crystal; symmetry; theory; result
copper gallium oxide (Cu4Ga2O7); P63/mmc; SevenNet-l3i5 (machine-learned potential); "unit-cell volume 295.1 Å³; number of formula units Z 2"
cesium scandium telluride (CsScTe2); I-42d; r2SCANh; "unit-cell volume 734.2 Å³; number of atoms in the cell 16"